First-principles data

Ba2LaTaO6 (space group C2/m); WC; cell volume (20 atoms): 319.5 Å³; volume per atom: 15.97 Å³
La3O2(O2)3 (space group Cm); r²SCAN; volume of the unit cell: 313.9 Å³; number of atoms in the cell: 22
HfSeS (space group P3m1, trigonal); r2SCAN+D4; cell volume V: 72.72 Å³; number of formula units Z: 1
HfZrNb4 (space group F-43m); PBEsol; volume of the unit cell: 463.8 Å³; number of formula units Z: 4